* Mn₃Fe₂Ni₂ intermetallic (Imm2), at 5 GPa: GGA-PBEsol (remark: doubtful) largest Ni–ligand distance in the first coordination shell 2.480 Å, volumetric change -2.461 %